First-principles data

| crystal | symmetry | method | result |
|---|---|---|---|
| Sr4RhSbO8 | C2/m | GGA-PBEsol | conventional cell volume 394.7 Å³; number of atoms in the cell 28 |
| ThPd3 | R-3m | r²SCAN | cell volume (hexagonal axes, Z = 9) 666.4 Å³ |
| Li3InCl6 | Fmmm | GGA-PBEsol | cell volume (80 atoms) 1658 Å³ |
| Ba2HgAsP | Cmc21 | r2SCAN+rVV10 | unit cell volume (20 atoms) 623.8 Å³ |
| Mn2Co3In | Cmmm | PET-OMat-S (machine-learned potential) | volume of the conventional unit cell (Z = 2) 152.4 Å³ |
| WTiSn2S8 | C2/m | r²SCAN | unit-cell volume 538.5 Å³; number of atoms in the cell 24 |
| defect chalcopyrite MnGa2Se4 | - | HSE | conventional cell volume 358.4 Å³; number of atoms in the cell 14 |
| CoMnF4 | Pm | r2SCAN+U | volume of the conventional unit cell 208.6 Å³; number of formula units Z 3 |